Q: What does DFT-HSE06 give for Ga substituting for Ge or Si at the Ge/Si(110) heterointerface (at a coverage of 1.59 × 10¹⁴ atoms cm⁻²)?
A: The interfacial segregation energy (Si bulk reference) is -0.52 eV, the interfacial segregation energy (Ge bulk reference) is 0.07 eV and the E(impurity in Ge) − E(impurity in Si) is -0.59 eV.

Task: estimate the DFT-r2SCAN result for orthorhombic Rb₂LiBrF₆ [Pmmn].
Answer: mean atomic volume 16.5 Å³/atom

Task: estimate the DFT-r2SCAN result for orthorhombic Mg₆CuAu₅ [Cmmm].
Answer: interband contribution to ε_2 at 3 eV 3.1 and interband contribution to ε_2 at 5 eV 2.8

Task: estimate the r²SCAN+rVV10 result for hexagonal CaAgSb [P6₃mc] (at a temperature of 300 K).
Answer: phonon thermal conductivity in the a direction inside one 100 nm grain 0.92 W/(m K), intragranular κ_lat along the b axis (grain size 100 nm) 0.92 W/(m K) and grain-interior phonon thermal conductivity parallel to c at 100 nm grain size 1.3 W/(m K)

Q: What does DFT-r2SCAN give for trigonal Pb₅SnSe₆ [P3̄m1]?
A: The formation energy per atom is -0.63 eV atom⁻¹.

Task: estimate the DFT-r2SCAN result for rhombohedral Zr₃MoAl₈ [R3m].
Answer: theoretical energy gap 0.00 eV

Q: What does r²SCAN shifted to the HSE06 gap give for rhombohedral SrHg(SeO₃)₂ [R3̄]?
A: The long-wavelength index of refraction is 1.92, the high-frequency relative permittivity is 3.68, the refractive index at 589 nm is 1.96, the static electronic birefringence is 0.157, the birefringence at 589 nm is 0.170 and the Abbe value is 28.

Task: estimate the DFT-r2SCAN result for tetragonal FeCo₂Al₃ [P4/mmm].
Answer: interband contribution to ε_2 at 0.5 eV 28, interband contribution to ε_2 at 0.75 eV 25, interband contribution to ε_2 at 1 eV 32, interband contribution to ε_2 at 1.25 eV 30, interband contribution to ε_2 at 1.5 eV 24 and interband contribution to ε_2 at 2 eV 19